[r2SCAN] YMgPd4In2 (R-3m): shortest Mg–Pd bond length = 2.70 Å, shortest Pd–In bond length = 2.77 Å, shortest Y–Pd bond length = 2.90 Å
[r2SCAN+rVV10] CsLa2AgSe4 (Cmcm): shortest Ag–Se bond length = 2.63 Å, shortest La–Se bond length = 2.99 Å, shortest Cs–Se bond length = 3.47 Å
[r2SCAN] Ba4GaGe3 (Pmm2): shortest Ga–Ge bond length = 2.66 Å, nearest-neighbour Ge–Ge distance = 2.66 Å, shortest Ba–Ge bond length = 3.44 Å, shortest Ba–Ga bond length = 3.47 Å
[r2SCAN] ScHfCoRh (F-43m): shortest Hf–Co bond length = 2.77 Å, shortest Sc–Co bond length = 2.77 Å, shortest Sc–Rh bond length = 2.77 Å
[r2SCAN] Eu4N2HBr (R-3m): shortest Eu–N bond length = 2.50 Å, shortest Eu–H bond length = 2.69 Å, shortest Eu–Br bond length = 3.17 Å
[r2SCAN] Ni5Zn2AlB2 (P4/mbm): shortest Ni–B bond length = 2.00 Å, shortest Zn–B bond length = 2.41 Å, shortest Ni–Al bond length = 2.44 Å
[r2SCAN+rVV10] K2GeTe3 (P-1): shortest Ge–Te bond length = 2.54 Å, shortest K–Te bond length = 3.48 Å
[r2SCAN] cubic perovskite potassium zinc fluoride: shortest Zn–F bond length = 2.02 Å, shortest K–F bond length = 2.86 Å
[r2SCAN] LuNiGe2 (Cmcm): shortest Ni–Ge bond length = 2.26 Å, shortest Lu–Ge bond length = 3.04 Å
[r2SCAN] Mn2Pd3Pt7 (Fmmm): shortest Mn–Pd bond length = 2.75 Å, nearest-neighbour Pt–Pt distance = 2.75 Å, shortest Pd–Pt bond length = 2.76 Å
[r2SCAN] YMg2Ag2Sn2 (R-3m): shortest Mg–Ag bond length = 2.78 Å, shortest Ag–Sn bond length = 2.84 Å, shortest Y–Sn bond length = 3.18 Å
[r2SCAN] YMgPdIn (F-43m): shortest Mg–Pd bond length = 3.02 Å, shortest Y–In bond length = 3.02 Å, shortest Y–Pd bond length = 3.02 Å
[r2SCAN+rVV10] SrY2Te4 (Pnma): shortest Y–Te bond length = 3.02 Å, shortest Sr–Te bond length = 3.41 Å
[r2SCAN+U+rVV10] Rb2CoI4 (P21/m): shortest Co–I bond length = 2.60 Å, shortest Rb–I bond length = 3.60 Å
[r2SCAN+rVV10] CeYH2Br4 (P-6m2): shortest Ce–H bond length = 2.27 Å, shortest Y–H bond length = 2.27 Å, shortest Y–Br bond length = 2.94 Å, shortest Ce–Br bond length = 3.01 Å
[r2SCAN+rVV10] RbHgInI2 (C2/m): shortest Hg–In bond length = 3.07 Å, shortest In–I bond length = 3.08 Å, shortest Rb–I bond length = 3.60 Å